At the DFT (r2SCAN) level, LaYGe3 (space group Cmcm) shows a volume of the conventional unit cell of 472.0 Å³ and a number of formula units Z of 4.
At the PET-OMat-S (machine-learned potential) level, BeSeTe3Zn3 (space group Pmm2) shows a cell volume V (8 atoms) of 209.4 Å³.
At the DFT (PBE) level, As2CdSrZn (space group P3m1) shows a cell volume (Z = 1) of 125.7 Å³.
According to MACE-MPA-0 (machine-learned potential), C2NbTa (space group P-6m2) has a conventional cell volume of 46.88 Å³ and a number of formula units Z of 1.
At the DFT (r2SCAN) level, As5Pt4Se2Si (space group P21) shows a unit cell volume of 439.7 Å³ and a number of formula units Z of 2.
At the r2SCAN+U+rVV10 level, CeI6V (space group P-31m) shows a cell volume V of 322.5 Å³ and a number of formula units Z of 1.
According to TPSS, In2AlBAs4 (space group Amm2) has a conventional cell volume of 374.7 Å³ and a number of atoms in the cell of 16.
According to DFT (r2SCAN), arsenopyrite-type rhodium diantimonide has a unit cell volume (12 atoms) of 265.7 Å³.
According to DFT (PBEsol), hafnium zirconate (space group C2) has a unit cell volume (48 atoms) of 525.2 Å³.
At the MEAM (force field) level, Ni3Ti-type Pt3Ti shows a conventional cell volume (16 atoms) of 245.3 Å³.
At the DFT (r2SCAN) level, Y4GaSn3 (space group Pmm2) shows a cell volume V (Z = 1) of 213.3 Å³.
At the MS-PBEl level, Hf4P (space group Pm-3m) shows a unit-cell volume of 111.8 Å³, a number of formula units Z of 1 and a volume per atom of 22.35 Å³.
According to DFT (r2SCAN), GaNbC2 (space group P63mc) has a volume of the conventional unit cell (8 atoms) of 108.3 Å³.
According to DFT (r2SCAN), CrSi2 (space group P4/mmm) (remark: not the ground state) has a volume of the unit cell (3 atoms) of 40.69 Å³.
At the DFT (PBEsol) level, HfN4Si2 (space group R3m) shows a unit cell volume (hexagonal axes) of 422.6 Å³ and a number of atoms in the cell of 42.
At the r2SCAN+rVV10 level, C4H8N2O4 (space group Pbca) shows a volume of the conventional unit cell of 575.3 Å³ and a number of formula units Z of 4.